DFT results

Compound & Space group & Method & Remark & Result \\
\hline
Pt₉La₂Sr & R3̄m, #166 & DFT (r2SCAN) & - & cell volume (hexagonal axes) 697.0 Å³; number of atoms in the cell 36 \\
calcite-type vanadium(III) borate & - & revTPSS & - & volume of the conventional unit cell (hexagonal axes, Z = 6) 269.7 Å³ \\
anatase-type tin(IV) oxide & - & DFT (LDA) & - & cell volume (Z = 4) 161.5 Å³; volume per atom 13.46 Å³ \\
Li2InCl5 & I4/m & SevenNet-l3i5 (machine-learned potential) & - & cell volume (16 atoms) 378.6 Å³ \\
ZnSn₄Te₅ & R3̄m, #166 & DFT (PBEsol) & - & cell volume V (hexagonal axes) 877.8 Å³; number of atoms in the cell 30 \\
Ni₁₂Mg₂P₇ & P6̄, #174 & DFT (r2SCAN) & - & volume of the unit cell 246.8 Å³; number of formula units Z 1 \\
AlGa₄N₄As & R3m, #160 & DFT (PBEsol) & - & cell volume V (hexagonal axes) 387.7 Å³; number of formula units Z 3 \\
2H-barium nickel trioxide & - & HISS+SOC & - & cell volume V 129.9 Å³; number of formula units Z 2 \\
FeHg & P4/mmm, #123 & GAM & not the ground state; doubtful & cell volume 36.18 Å³; number of atoms in the cell 2 \\
W₃LuC & P4/mmm, #123 & DFT (r2SCAN) & - & unit-cell volume 77.10 Å³; number of atoms in the cell 5; volume per atom 15.42 Å³ \\
InAg₂ & Cm, #8 & DFT (PBEsol) & - & conventional cell volume 221.4 Å³; number of formula units Z 4 \\
MgSnO₂ & P4mm, #99 & DFT (LDA) & - & volume of the conventional unit cell (4 atoms) 66.96 Å³ \\
pre-perovskite lead(II) titanate & - & DFT (PBEsol) & - & unit-cell volume (Z = 8) 578.9 Å³; volume per atom 14.47 Å³ \\
ZnGa2GeAsP3 & Cm & DFT (r2SCAN) & - & unit cell volume 330.7 Å³; number of atoms in the cell 16 \\
Pb2CaSbBr2Cl & P4/mmm & DFT (LDA) & - & cell volume V 222.4 Å³; number of atoms in the cell 7 \\
Co & Fm-3m & DFT (PBEsol) & - & unit cell volume 41.50 Å³; number of atoms in the cell 4; volume per atom 10.38 Å³ \\